DFT results

At the DFT (r2SCAN) level, orthorhombic MnIrNiAl [Pmmm] (remark: doubtful: it relaxed to a cell whose proportions differ from the given one's by over 8%) shows an electronic density of states near the Fermi level (within about 0.2 eV) of 0.311 states/eV per atom, a mean carrier speed at the Fermi energy of 5.063 10⁵ m/s, a spin polarization near the Fermi level of 22.06 % and a largest single-site spin moment (m_max) of 3.777 μB.
According to DFT (r2SCAN), tetragonal Ca₂Pd₃GaSi₄ [P4̄m2] has a Vzz at the Ca nucleus of 1.59 ×10²¹ V/m², an EFG asymmetry (Ca) of 0.33, an abs(CQ) for Ca of 1.57 MHz, a frequency of the uppermost Ca NQR line of 0.333 MHz, a Vzz at the Ga nucleus of -3.96 ×10²¹ V/m² and an EFG asymmetry (Ga) of 0.00.
At the DFT (r2SCAN) level, a neutral interstitial helium atom (Heᵢ) in rhombohedral PdRhSe₃ [R3̄] (30-atom cell, chemical potentials of the pure elements) shows a ΔEf of 0.90 eV.
According to r2SCAN+rVV10, monoclinic C₈H₄F₄N₂O₄ [C2/c] has a formation energy of -0.47 eV atom⁻¹.
At the DFT-PBEsol level, the (100) surface of TiNb2Si2 [P4/mbm] (10.0 Å film) shows an E_surf of 3.04 J/m2.
At the hybrid DFT (HSE06) level, the (11̄0) triclinic LaBN₂ surface [P1̄] (terminated by N over B₂N, from the bulk band edges) shows a surface electron affinity of 1.52 eV.
According to hybrid DFT (HSE06), triclinic AgZrF₆ [P1̄] has a high-frequency dielectric constant of 2.43, a refractive index (RI) of 1.56, a n_max − n_min of 0.140, a reflectance R (hν < Eg) of 0.048 and an electronic polarizability αe of 9.55 Å³ per formula unit.
According to r2SCAN+rVV10, orthorhombic GeSb₂Se₅ [Pnma] has a calculated band gap of 0.51 eV.
According to r2SCAN+rVV10, monoclinic C₆H₁₈Cl₄MnN₂ [P2₁/c] has an electron effective mass along [001] of 13 m_0 and an electron effective mass along the b axis of 13 m_0.
According to r2SCAN+rVV10, 2L-V₂O₅ has a reversible work of separation per unit interface area of 0.441 J/m2, a shear stiffness per unit area of 83.3 GPa/nm and an interlayer gap d_gap (nucleus to nucleus) of 0.096 angstrom.
At the DFT (r2SCAN) level, tetragonal CaNi₂GeAs [I4mm] shows a wavelength of the dip in reflectivity of 550 nm and a reflectance at the dip minimum of 37 %.
At the DFT (r2SCAN) level, monoclinic CsCdVO₄ [P2₁] shows a V–O nearest-neighbor distance of 1.70 angstrom, a Cd–O nearest-neighbor distance of 2.15 angstrom and a Cs–O nearest-neighbor distance of 2.94 angstrom.
At the r2SCAN+U level, triclinic MgMnV(PO₄)₂F₂ [P1] shows a stiffness matrix element C11 of 162 GPa, a stiffness matrix element C12 of 52.9 GPa, a stiffness matrix element C13 of 45.9 GPa, a stiffness matrix element C22 of 189 GPa, a stiffness matrix element C23 of 49.8 GPa and a stiffness matrix element C33 of 103 GPa.
According to r2SCAN+rVV10, monoclinic RbK₂InBr₄ [P2/m] has a mean Bader effective charge QB of Rb of 0.83 e, a mean Bader effective charge QB of K of 0.84 e, a mean Bader effective charge QB of In of 0.72 e and a mean Bader effective charge QB of Br of -0.81 e.
At the r2SCAN+U level, triclinic NiV₃(PO₄)₆ [P1] shows an effective mass mn* for electrons 2° away from the c axis of 1.0 m_0 and a me* (2° from [100]) of 1.3 m_0.
At the DFT (r2SCAN) level, tetragonal ScAu₅ [P4/mmm] shows a formation energy of -0.42 eV atom⁻¹.
According to r2SCAN with HSE06 band edges, an iron atom occupying a zinc lattice site (Fe_Zn) in rhombohedral ZnAlPSe [R3m] (remark: further charges may be stable) has a luminescence band width at 300 K for capture of an electron by the defect with charge +1 of 0.24 eV.
According to r2SCAN shifted to the HSE06 gap, triclinic Ca₂B₈O₁₃(OH)₂ [P1̄] has a lowest photon energy with direct absorption coefficient α_dir ≥ 1 μm⁻¹ of 8.01 eV, a calculated absorption onset relative to the band gap of 0.58 eV, a lowest photon energy with direct absorption coefficient α_dir ≥ 10 μm⁻¹ of 8.94 eV, a 589 nm absorption coefficient due to k-conserving transitions of 0.00 per μm and a maximum theoretical PV efficiency for a 0.5-micrometer-thick absorber (direct absorption only) of 0.0 %.
At the r2SCAN+rVV10 level, MgSiAs₂(001)/AlInP₂(001) [zincblende (100)], coincidence cell 3 (remark: not checked against measurements) shows a VBO (MgSiAs₂ relative to AlInP₂) of 0.35 eV and a CBO (MgSiAs₂ relative to AlInP₂) of 0.00 eV.
According to WC, rhombohedral BiCuO₂ [R3̄m] has a calculated direct gap Eg,dir of 1.201 eV.
At the DFT (r2SCAN) level, the (101̄0) trigonal CaMg₅As₄ surface [P3̄m1] (terminated by a half-occupied layer of CaMg over Mg₂As₂, from the bulk band edges) shows a surface electron affinity of 1.93 eV.
At the DFT (r2SCAN) level, hexagonal Dy₂Zn₁₇ [P6₃/mmc] shows a formation energy of -0.28 eV atom⁻¹.
At the hybrid DFT (HSE06) level, α-CsSb shows a calculated band gap of 1.09 eV. In the lab, it shows a band gap of 0.8 eV.
At the DFT (r2SCAN) level, monoclinic Sn₂Nb₂O₇ [C2/m] shows an average volume per atom of 14.3 Å³ per atom.